Calculated properties

[r²SCAN] LaRhSn₃ in I4mm, No. 107: unit-cell volume = 250.9 Å³, number of formula units Z = 2
[r²SCAN+rVV10] NaFeSe₂ in R3, No. 146: unit-cell volume (hexagonal axes) = 972.0 Å³, number of formula units Z = 9, volume per atom = 27.00 Å³
[LDA] NaBBr₄ in Cmcm, No. 63: unit-cell volume (24 atoms) = 643.1 Å³, volume per atom = 26.79 Å³
[r²SCAN] Rh₂IrIn₃ in Cmmm, No. 65: unit-cell volume (24 atoms) = 397.2 Å³
[EAM (force field)] NiCo₂Pd in P3m1, No. 156: unit-cell volume (Z = 1) = 48.93 Å³
[r²SCAN] Be₂SiC₂ in P4₂/nmc, No. 137: unit-cell volume = 82.00 Å³, number of atoms in the cell = 10
[GGA-PBEsol] Ba2PdCuAl6 in R-3m: unit-cell volume (hexagonal axes) = 666.4 Å³, number of atoms in the cell = 30
[r²SCAN] Ga₄AlBN₄BiSb in Cm, No. 8: unit-cell volume = 357.7 Å³, number of formula units Z = 2
[PBE+U] Mn₇Co₅O₁₆ in C2, No. 5: unit-cell volume (Z = 2) = 598.6 Å³, volume per atom = 10.69 Å³
[GGA-PBEsol] Sr3Sb2P in P-62m: unit-cell volume (12 atoms) = 397.3 Å³
[GGA-PBE] Gd₅Ni₃ in P6₃/mcm, No. 193: unit-cell volume = 370.6 Å³, number of atoms in the cell = 16, volume per atom = 23.16 Å³
[GGA-PBEsol] ordered Cd₁.₅Mg₀.₅SnO₄ in Pm, No. 6: unit-cell volume = 171.7 Å³, number of atoms in the cell = 14, volume per atom = 12.26 Å³
[GGA-PBEsol] lanthanum niobate (LaNbO₄) in P2/c, No. 13: unit-cell volume = 161.8 Å³, number of atoms in the cell = 12, volume per atom = 13.49 Å³
[GGA-PBEsol] KHg4Bi3 in P4/mmm: unit-cell volume (Z = 1) = 251.5 Å³
[SevenNet-0 (machine-learned potential)] IrSi₂ in Fm-3m, No. 225: unit-cell volume (Z = 4) = 187.7 Å³
[r²SCAN+U] KLuTi₂O₆ in R3, No. 146: unit-cell volume (hexagonal axes, Z = 3) = 371.1 Å³
[optB88-vdW] La2CoNiO6 in R-3 (remark: doubtful): unit-cell volume (hexagonal axes, 30 atoms) = 344.1 Å³
[PET-OMATPES (a learned potential that was trained on r²SCAN), at its own relaxed structure and not DFT's] half-Heusler TiPtSn in F-43m, No. 216: unit-cell volume (12 atoms) = 237.5 Å³
[GGA-PBE] anatase-type zirconium dioxide: unit-cell volume (12 atoms) = 175.9 Å³
[r²SCAN] BaZrP2 in P4/nmm: unit-cell volume = 230.3 Å³, number of formula units Z = 2
[BLYP] Ca₂TiSnO₆ in Amm2, No. 38: unit-cell volume = 296.3 Å³, number of formula units Z = 2
[HSE06] Cs₂LiYF₆ in Fm-3m, No. 225: unit-cell volume (Z = 4) = 699.6 Å³
[GGA-PBE] AlBC in Cmcm, No. 63: unit-cell volume = 111.2 Å³, number of atoms in the cell = 12, volume per atom = 9.270 Å³
[LDA] AgAuN₄Te₂ in P-1, No. 2: unit-cell volume (8 atoms) = 189.2 Å³, volume per atom = 23.65 Å³
[HSE06] Ti₆WMoC₄ in R3m, No. 160: unit-cell volume (hexagonal axes) = 454.9 Å³, number of formula units Z = 3
[SevenNet-l3i5+D3(BJ) (machine-learned potential)] Sc₈AlGaN₁₀ in R-3m, No. 166: unit-cell volume (hexagonal axes) = 644.9 Å³, number of formula units Z = 3
[r²SCAN] cubic Laves phase CaAl₂: unit-cell volume (24 atoms) = 508.6 Å³, volume per atom = 21.19 Å³
[r²SCAN] Ca₂AlGe in Amm2, No. 38: unit-cell volume = 210.6 Å³, number of formula units Z = 2
[optPBE-vdW] BaYPt₄ in F-43m, No. 216: unit-cell volume (24 atoms) = 491.9 Å³, volume per atom = 20.50 Å³
[r²SCAN] La₆Mg₇Ag₅ in P-62m, No. 189: unit-cell volume = 482.0 Å³, number of formula units Z = 1
[GFN1-xTB (tight binding)] Ga₂AlPAs₂ in I-4m2, No. 119: unit-cell volume (12 atoms) = 272.2 Å³
[r²SCAN+rVV10] ordered CoTe₀.₇₅Se₀.₂₅ in Pmm2, No. 25: unit-cell volume (8 atoms) = 140.7 Å³